First-principles data

4Hb-TaSe2 in P6_3/mmc by r²SCAN+rVV10 => Ta 5d orbital occupancy per atom 3.9, Se 4p orbital occupancy per atom 4.3, centroid of the occupied Se 4p PDOS (EF = 0) -3.53 eV
Ca3GeO4Cl2 in Pnma by r²SCAN => Ge 4s orbital occupancy per atom 0.5, mean energy of the filled germanium 4s states measured from the valence band edge -5.93 eV, Ge 4p orbital occupancy per atom 1.0, mean energy of the filled germanium 4p states measured from the valence band edge -3.21 eV, O 2p orbital occupancy per atom 5.2, mean energy of the filled oxygen 2p states measured from the valence band edge -1.53 eV
BiNaF6 in R-3 by r²SCAN => Bi 6s orbital occupancy per atom 0.9, mean energy of the filled bismuth 6s states measured from the valence band edge -7.24 eV, Bi 6p orbital occupancy per atom 0.8, mean energy of the filled bismuth 6p states measured from the valence band edge -2.81 eV, F 2p orbital occupancy per atom 5.6, mean energy of the filled fluorine 2p states measured from the valence band edge -0.86 eV
Au2MgSr2 in Immm by r²SCAN => Au 5d orbital occupancy per atom 9.9, centroid of the occupied Au 5d PDOS (EF = 0) -4.72 eV
RbTeSe in C2 by r²SCAN+rVV10 => Se 4p orbital occupancy per atom 4.8, mean energy of the filled selenium 4p states measured from the valence band edge -1.73 eV
Ir5Ti6Ge in C2/m by r²SCAN => Ge 4p orbital occupancy per atom 3.2, centroid of the occupied Ge 4p PDOS (EF = 0) -3.96 eV
CaNiZnGe2 in I-4m2 by r²SCAN => Ni 3d orbital occupancy per atom 9.0, centroid of the occupied Ni 3d PDOS (EF = 0) -1.67 eV, Zn 3d orbital occupancy per atom 9.9, centroid of the occupied Zn 3d PDOS (EF = 0) -7.78 eV, Ge 4s orbital occupancy per atom 1.6, centroid of the occupied Ge 4s PDOS (EF = 0) -9.06 eV
Cu2PtPd2Mn2 in C2/m by r²SCAN => Cu 3d orbital occupancy per atom 9.8, centroid of the occupied Cu 3d PDOS (EF = 0) -2.69 eV